Computed values

LiPtGe [Pnma] was studied in DFT-PBEsol, where its magnetic moment per atom equals 0.00 μB/atom.

Within r²SCAN+rVV10, Ba$_2$CuAsP [Cmc2$_1$] is found to have an avg. Im ε$_{inter}$ for λ from 800 to 2500 nm of 5.9.